First-principles data

r2SCAN+rVV10 predicts that Pt₂RhTe₆ in P3̄1m has a resistivity times mean free path along worst axis of 45.1 ×10⁻¹⁶ Ω m².
DFT-r2SCAN predicts that NiRh₂Ru₂ in C2/c has a resistivity times mean free path along worst axis of 10.8 ×10⁻¹⁶ Ω m² and a spin polarisation of current of -27 %.
DFT-r2SCAN predicts that ordered Mg₁.₅Zn₄.₅Ag in Immm has a resistivity times mean free path along worst axis of 14.4 ×10⁻¹⁶ Ω m².
DFT-r2SCAN predicts that In₃Pd₁₃ in Amm2 has a resistivity times mean free path along worst axis of 14.4 ×10⁻¹⁶ Ω m².
DFT-r2SCAN gives MgPdRuSc in P4mm a resistivity times mean free path along worst axis of 16.6 ×10⁻¹⁶ Ω m².
DFT-r2SCAN predicts that LaAu2InGe in P4/nmm has a resistivity times mean free path along worst axis of 20.3 ×10⁻¹⁶ Ω m².
DFT-r2SCAN gives LaNbOP in P4/nmm a resistivity times mean free path along worst axis of 277 ×10⁻¹⁶ Ω m².
DFT-r2SCAN predicts that Ca₂GePd in Amm2 has a resistivity times mean free path along worst axis of 55.0 ×10⁻¹⁶ Ω m².
r2SCAN+rVV10 gives Bi₃Ca₇N₂ in I4/mmm a resistivity times mean free path along worst axis of 97.5 ×10⁻¹⁶ Ω m².
DFT-r2SCAN predicts that Sr₃YZn₄ in P4/mmm has a resistivity times mean free path along worst axis of 61.4 ×10⁻¹⁶ Ω m².
DFT-r2SCAN predicts that LaScNi4Ga2 in P-6m2 has a resistivity times mean free path along worst axis of 27.9 ×10⁻¹⁶ Ω m².
DFT-r2SCAN gives CePdZn in Pnma a resistivity times mean free path along worst axis of 25.8 ×10⁻¹⁶ Ω m² and a spin polarisation of current of -13 %.